Calculated properties

CaInGe (P3m1) by PET-OMAD-S (machine-learned potential) → unit cell volume 75.62 Å³, number of atoms in the cell 3
Rh7Zn (Fm-3m) by HSE06 hybrid DFT → unit cell volume (Z = 4) 431.4 Å³
tetragonal La4AsTe7 (P-4m2) by HSE06 hybrid DFT → unit cell volume 369.9 Å³, number of atoms in the cell 12
monoclinic V5Te4 (C2/m) by r2SCAN+rVV10 → unit cell volume (18 atoms) 389.2 Å³
orthorhombic Pt4Co2Fe3Mn (Pmm2) by r2SCAN meta-GGA → unit cell volume 136.2 Å³, number of atoms in the cell 10
trigonal Pt9FeMn2 (P-3m1) by r2SCAN meta-GGA → unit cell volume (12 atoms) 178.4 Å³
orthorhombic Ni2Mg3Ge3 (Cmcm) by r2SCAN meta-GGA → unit cell volume 515.2 Å³, number of formula units Z 4
orthorhombic silicon monophosphide by r2SCAN-L → unit cell volume (48 atoms) 1037 Å³
Hf3ScBi2As2 (P3m1) by r2SCAN meta-GGA → unit cell volume (Z = 1) 181.4 Å³, volume per atom 22.68 Å³
YTaO3(TeO3) (P21/m) by DFT (PBE) → unit cell volume (18 atoms) 309.2 Å³
rhombohedral AuAg3Te2 (R32) by r2SCAN meta-GGA → unit cell volume (hexagonal axes) 458.5 Å³, number of formula units Z 3
GaNbSbO5 (P-3m1) by r2SCAN+rVV10 → unit cell volume (Z = 2) 238.7 Å³
monoclinic GaZnGeN3 (Cc) by r2SCAN meta-GGA → unit cell volume 273.1 Å³, number of atoms in the cell 24, volume per atom 11.38 Å³
monoclinic Nb2TaN3 (Cm) by PET-MAD-S 1.6 (machine-learned potential) → unit cell volume 130.4 Å³, number of formula units Z 2, volume per atom 10.87 Å³
monoclinic Zr2Hf2S5Te3 (Pm) by rVV10 → unit cell volume (12 atoms) 318.3 Å³, volume per atom 26.53 Å³
monoclinic RuNiCl6 (C2) by DFT-LDA → unit cell volume 316.4 Å³, number of atoms in the cell 16
cubic CoTa7 (Im-3m) by EAM (force field) → unit cell volume 275.7 Å³, number of formula units Z 2, volume per atom 17.23 Å³
rhombohedral Mn2MgC (R3m) by r2SCAN meta-GGA → unit cell volume (hexagonal axes) 150.6 Å³, number of atoms in the cell 12
orthorhombic PtW (Pmma) by DFT (PBEsol) → unit cell volume (4 atoms) 60.22 Å³, volume per atom 15.06 Å³
tetragonal NiIrZrSi2 (I-4m2) by DFT (PBEsol) → unit cell volume (Z = 2) 143.4 Å³
rhombohedral PbGe4S2Se3 (R3m) by DFT (PBEsol) → unit cell volume (hexagonal axes) 660.4 Å³, number of formula units Z 3
Cu3Sb (Fm-3m) by DFT-LDA → unit cell volume 223.1 Å³, number of formula units Z 4
trigonal HgCd5S2Se4 (P3m1) by PBE+D3 → unit cell volume (12 atoms) 325.8 Å³
KAl11O16F2 (R-3m) by r2SCAN meta-GGA → unit cell volume (hexagonal axes) 963.0 Å³, number of formula units Z 3